{"formula": "Mg3NiAs2", "sg": "P-3m1", "xc": "a learned potential, on a structure that the potential relaxed and DFT didn't", "volume by a learned potential, on a structure that it relaxed and DFT didn't [Å³ per atom]": 17.34, "formation energy by a learned potential, on a structure that it relaxed and DFT didn't [eV per atom]": -0.323, "energy above rivals by a learned potential, on a structure that it relaxed and DFT didn't [meV per atom]": 338}
{"formula": "ordered Cu2Te0.5Se2.5", "sg": "Pmmn", "xc": "a learned potential, on a structure that the potential relaxed and DFT didn't", "volume by a learned potential, on a structure that it relaxed and DFT didn't [Å³ per atom]": 20.41, "formation energy by a learned potential, on a structure that it relaxed and DFT didn't [eV per atom]": -0.059, "energy above rivals by a learned potential, on a structure that it relaxed and DFT didn't [meV per atom]": 105}
{"formula": "Ga2Mo3Ti3", "sg": "R32", "xc": "a learned potential, on a structure that the potential relaxed and DFT didn't", "volume by a learned potential, on a structure that it relaxed and DFT didn't [Å³ per atom]": 15.46, "formation energy by a learned potential, on a structure that it relaxed and DFT didn't [eV per atom]": -0.264, "energy above rivals by a learned potential, on a structure that it relaxed and DFT didn't [meV per atom]": 72}
{"formula": "Al8Sc3Te16Zr", "sg": "P-3m1", "xc": "a learned potential, on a structure that the potential relaxed and DFT didn't", "volume by a learned potential, on a structure that it relaxed and DFT didn't [Å³ per atom]": 29.98, "formation energy by a learned potential, on a structure that it relaxed and DFT didn't [eV per atom]": -0.719, "energy above rivals by a learned potential, on a structure that it relaxed and DFT didn't [meV per atom]": 106}